Compound	Space group	Case	Theory	Remark	Result	experiment
Cu₂NbHf	Pm	-	r²SCAN	-	density 10.56 g/cm³; energy above competing phases 47 meV/atom; cohesive energy 5.23 eV/atom; states at Fermi level 0.63 per eV per atom	-
Nb₃TeBr₇	P3m1	-	r²SCAN+D3(BJ)	-	density 5.356 g/cm³; mean distance to the nearest neighbour 2.632 Å; lattice constant a 7.184 Å; lattice constant c 6.699 Å; mean distance from the Br site to its first shell of neighbours 2.668 Å	-
amorphous Si61Al39 oxynitride with 17% N	-	-	r²SCAN+rVV10	a learned potential made the glass	density 2.63 g/cm³	-
Pt₃Mg	P6₃/mmc	-	r²SCAN	-	density 16.59 g/cm³; energy above competing phases 47 meV/atom; cohesive energy 5.27 eV/atom; states at Fermi level 0.74 per eV per atom	-
Na2HgF6	P21/c	no spin	r²SCAN	-	density 4.71 g/cm³; cohesive energy 2.76 eV/atom	-
MgCu2-type lanthanum dialuminide	-	-	r²SCAN	-	density 4.76 g/cm³; energy above competing phases -66 meV/atom; cohesive energy 4.25 eV/atom; states at Fermi level 0.62 per eV per atom	density = 4.74 g/cm³ (X-ray density)
Co₃YSi	Imma	-	r²SCAN	-	density 6.36 g/cm³; energy above competing phases 142 meV/atom; cohesive energy 4.89 eV/atom; states at Fermi level 0.63 per eV per atom	-
Bi₂In₂Ba	R3̄m	-	r²SCAN+rVV10	-	density 6.97 g/cm³; energy above competing phases 11 meV/atom; cohesive energy 3.05 eV/atom; states at Fermi level 0.01 per eV per atom	-